Calculated properties

At the HSE06 hybrid DFT level, TiTa2N (P4/nmm, #129) shows a conventional cell volume (8 atoms) of 112.7 Å³ and a volume per atom of 14.09 Å³.